Calculated properties

We ran DFT (PBEsol) on GeSiS4 in I-4 (remark: doubtful: two programs disagree under PBEsol) and found that its isotropically averaged linear thermal expansion coefficient (TEC) at room temperature is 12.17 ×10⁻⁶ K⁻¹.